Calculated properties

- Rb$_3$NbBr$_6$ (rubidium niobium bromide) (space group P2$_1$/c): r²SCAN+rVV10 magnetic moment per formula unit 0.00 μB
- Mg7ZnAl8O8N8 (space group P1): hybrid DFT (HSE06) total spin moment 0.00 μB/formula unit
- Cs$_2$TlI$_7$ (cesium thallium iodide) (space group I4/mmm): r²SCAN+rVV10 magnetic moment 0.00 μB/formula unit
- Zn$_2$Al$_4$Cr$_3$Te$_{12}$ (zinc aluminum chromium telluride) (space group C2/m): r²SCAN+rVV10 (remark: the magnetic order is undecided) total spin moment per formula unit 10.00 μB
- AuVO$_4$ (gold vanadium oxide) (space group C2/c): DFT (r2SCAN) magnetic moment 0.00 μB per formula unit
- CaHgO$_2$ (calcium mercury oxide) (space group R-3m): DFT (r2SCAN) total magnetic moment per formula unit 0.00 μB
- FeCo$_8$ intermetallic (space group I4/mmm): DFT (PBEsol) net moment per formula unit 15.45 μB
- BeMoO$_4$ (beryllium molybdenum oxide) (space group I-4): DFT (r2SCAN) total magnetic moment per formula unit 0.00 μB